Simulation summary

Formula; Space group; Method; Distance to the next valence band of its spin [eV]
BaAgF4; I4/mcm; r2SCAN; 0.00
SrCa2IrO5; Immm; r2SCAN; 0.08
Mg5CoO6; C2/m; r2SCAN+U; 0.02
Ca3Cu2O4Br2; I4/mmm; r2SCAN+rVV10; 0.00
K2PuSnS4; P2/m; r2SCAN+rVV10; 0.06